First-principles data

[PBEsol] Al7Zn2 (P-31m), Ni_Zn, 1 in every 6 substituted (remark: doubtful): density of states within about 0.4 eV of the Fermi level = 0.353 states/eV per atom
[HSE06+SOC] Sn2AgAs3 (Cc), electrons: highest power factor over relaxation time (with a coefficient of at least 100 microvolt per K, 300 K) = 1.8 ×10¹⁰ W/(m K² s), highest power factor over relaxation time (with a coefficient of at least 100 microvolt per K, 600 K) = 17 ×10¹⁰ W/(m K² s), highest power factor over relaxation time (with a coefficient of at least 100 microvolt per K, 900 K) = 42 ×10¹⁰ W/(m K² s)
[r²SCAN+SOC] alpha-PbO2 (Pbcn) (remark: The undoped crystal's own electrons and holes change the coefficient by 10 μV/K or more up to 10²¹ per cm³ at 300 K, up to 10²¹ at 600 K and up to 10²¹ at 900 K, and the second set's often at heavier doping and lower temperature too. Those values, of which some even have their sign reversed, hang on the overlap, and on giving electrons and holes the same relaxation time. r2SCAN can close a real gap): undoped conductivity over relaxation time (300 K) = 3.2 ×10¹⁸ per Ω m s, undoped conductivity over relaxation time (600 K) = 8.1 ×10¹⁸ per Ω m s, undoped conductivity over relaxation time (900 K) = 14 ×10¹⁸ per Ω m s
[r²SCAN+U] NbTiO4 (C2/m): electron mass (along b) = 0.99 m_e, electron mass (at 6° from a) = 3.9 m_e, electron mass (at 6° from the normal to the ab plane) = 4.8 m_e